Cu6AgGa6 [Immm], (101) surface
functional: r²SCAN
specific surface energy: 0.9 J m-2

amorphous Si91Ba9 oxide
functional: r2SCAN+rVV10
remark: a learned potential made the glass; this method failed its lab check; its conductivities tend to be low
Allen–Feldman thermal conductivity κAF at T = 600 K: 1.01 W/m-K

Pd4B [I41/amd]
functional: r²SCAN
ratio of absorption cross-section to particle volume for a small sphere suspended in water at wavelengths of 400 to 700 nm: 20 μm²/μm³
ratio of absorption cross-section to particle volume for a small sphere suspended in water at wavelengths of 700 to 1350 nm: 4.9 μm²/μm³

Gd2CN3Br [Cmmm]
functional: r²SCAN
electron DOS mass mde: 0.87 m_e
effective density of states in the conduction band at 300 K: 2e+19 cm^-3
energy separation to the next conduction band of the same spin: 0.41 eV
hole effective mass: 1.5 m_e
valence band DOS mass: 1.9 m_e
effective density of states at the valence band edge at 300 K: 6.4e+19 cm^-3

Ga5FeSc [P4/mmm]
functional: r²SCAN
formation enthalpy: -0.4 eV atom⁻¹

LuBiO4 [C2/c], (010) surface, ending in 2 O over Lu, from the bulk band edges
functional: r²SCAN
CBM depth below vacuum: 6.8 eV

GaZn2CoBa [P4/mmm]
functional: r²SCAN
avg. Bader vol. (Ba): 26.1 Å3
avg. Bader vol. (Co): 16.3 Å3
avg. Bader vol. (Zn): 20.3 Å3
avg. Bader vol. (Ga): 22.0 Å3

FeLiCsCl4 [P-1]
functional: r2SCAN+U+rVV10 shifted to the HSE06 gap
direct absorption edge (α = 1 μm⁻¹): 4.19 eV
calculated optical absorption onset relative to Eg: 0.25 eV
direct absorption edge (α = 10 μm⁻¹): 5.18 eV
direct-transition absorption coefficient α(589 nm): 0.00 per μm
theoretical maximum power conversion efficiency of a 0.5 μm thick solar cell from direct absorption: 0.0 %

Sr2TeCl2 [P-3m1]
functional: r2SCAN+rVV10 shifted to the HSE06 gap
ordinary refractive index at 589 nm: 2.07
index of refraction for c-polarized light (589 nm): 2.03

Ho2OsB6 [Pbam]
functional: r²SCAN
intraband plasma frequency: 1.64 eV
Fermi velocity vF (rms): 3.95 ×10⁵ m/s
ρ0 × λ: 77.3 ×10⁻¹⁶ Ω m²
minimum plasma frequency: 1.16 eV
ħω_p (max): 1.87 eV
ρλ product along the best axis: 63.5 ×10⁻¹⁶ Ω m²

Mo4ZrNa4O16 [I41/a]
functional: r²SCAN
Mo–O nearest-neighbor distance: 1.73 Å
Zr–O nearest-neighbor distance: 2.22 Å
Na–O nearest-neighbor distance: 2.32 Å

non-crystalline (SiO2)0.8(TiO2)0.2
functional: r2SCAN with HSE06's shift
remark: a learned potential made the glass
calculated band gap energy by the Tauc method: 4.888 eV
refractive index n at λ = 633 nm: 1.593